At the DFT (LDA) level, Na2LaBiTe4 (P2/m) shows a cell volume V (8 atoms) of 251.9 Å³.
At the r2SCAN+rVV10 level, MgBeGe2P3Sb (P1) shows a cell volume V of 171.6 Å³ and a number of formula units Z of 1.